Simulation summary

According to LAK, CsMnBi (No. 129) has a net magnetic moment per f.u. of 0.00 Bohr magnetons. At the HSE06+D3 level, LiCd2AlTe4 (No. 121) shows a net magnetic moment per f.u. of 0.00 Bohr magnetons. At the DFT-r2SCAN level, Mn2FeGe3 (Cmmm) shows a net magnetic moment per f.u. of 6.16 Bohr magnetons. At the DFT-r2SCAN level, YW15C16 (Fmm2) shows a net magnetic moment per f.u. of 0.00 Bohr magnetons. According to DFT-r2SCAN, Zr2Ir2SnTe (No. 115) has a net magnetic moment per f.u. of 0.00 Bohr magnetons. According to DFT-r2SCAN, HfZrN2 (P63/mmc) has a net magnetic moment per f.u. of 0.00 Bohr magnetons. At the DFT-r2SCAN level, RhNbO4 (Cmm2) shows a net magnetic moment per f.u. of 0.00 Bohr magnetons. According to DFT-r2SCAN, Cr4Si3 (No. 148) has a net magnetic moment per f.u. of 5.58 Bohr magnetons. At the r²SCAN+U level, Mn2FeO5 (No. 63) shows a net magnetic moment per f.u. of 2.0 Bohr magnetons. At the DFT-r2SCAN level, Sr3CaSi8 (R32) shows a net magnetic moment per f.u. of 0.00 Bohr magnetons. According to r²SCAN+rVV10, ThSn2Se4 (I-42d) has a net magnetic moment per f.u. of 0.00 Bohr magnetons. At the PBEsol+SOC level, U2Rh2Ga (No. 127) (remark: doubtful; another spin order may be lower) shows a net magnetic moment per f.u. of 1.66 Bohr magnetons. According to DFT-HSE06, BaAgAlAs2 (No. 66) has a net magnetic moment per f.u. of 0.00 Bohr magnetons. According to DFT-PBEsol, Cr3PtAu4 (P2/m) has a net magnetic moment per f.u. of 0.00 Bohr magnetons. At the DFT-PBEsol level, Mg7Zr2S11 (No. 12) shows a net magnetic moment per f.u. of 0.00 Bohr magnetons. According to DFT-r2SCAN, Li2MnAgP2 (No. 132) has a net magnetic moment per f.u. of 0.00 Bohr magnetons. According to DFT-r2SCAN, AcB4 (No. 127) has a net magnetic moment per f.u. of 0.00 Bohr magnetons. At the DFT-r2SCAN level, HoGa (No. 221) (remark: 4f moments left out) shows a net magnetic moment per f.u. of 0.00 Bohr magnetons. According to DFT-PBEsol, ReFe2In (No. 225) (remark: doubtful: a reported test of magnetic order or of stability may not show what is said of it; another spin order may be lower) has a net magnetic moment per f.u. of 2.21 Bohr magnetons. At the DFT-r2SCAN level, MgAl2O4 (No. 74) shows a net magnetic moment per f.u. of 0.00 Bohr magnetons. At the DFT-r2SCAN level, NaScRh2 (No. 225) shows a net magnetic moment per f.u. of 0.00 Bohr magnetons. According to r²SCAN+rVV10, RbLaPt4 (No. 216) has a net magnetic moment per f.u. of 0.00 Bohr magnetons. According to r²SCAN+rVV10, Ti3TaS2 (No. 99) has a net magnetic moment per f.u. of 0.00 Bohr magnetons. According to r²SCAN+U, MnGaO2(OH)2 (No. 43) has a net magnetic moment per f.u. of 0.00 Bohr magnetons. According to DFT-r2SCAN, V4B11 (No. 191) has a net magnetic moment per f.u. of 0.00 Bohr magnetons. At the r²SCAN+rVV10 level, NaNO2 (No. 44) shows a net magnetic moment per f.u. of 0.00 Bohr magnetons. At the PBE+U level, CuMnCrF6 (No. 163) (remark: another spin order may be lower) shows a net magnetic moment per f.u. of 8.00 Bohr magnetons. At the r²SCANh level, Bi7InTi16O44 (No. 1) shows a net magnetic moment per f.u. of 0.00 Bohr magnetons. According to optB86b-vdW, Cr2HgN (Pmmn) (remark: another spin order may be lower) has a net magnetic moment per f.u. of 2.48 Bohr magnetons. According to DFT-r2SCAN, MnFeB (No. 127) has a net magnetic moment per f.u. of 5.09 Bohr magnetons. At the DFT-PBE level, RhCo3 (No. 65) (remark: another spin order may be lower) shows a net magnetic moment per f.u. of 5.78 Bohr magnetons. According to DFT-r2SCAN, LiInTeCl2 (Pmn21) has a net magnetic moment per f.u. of 0.00 Bohr magnetons.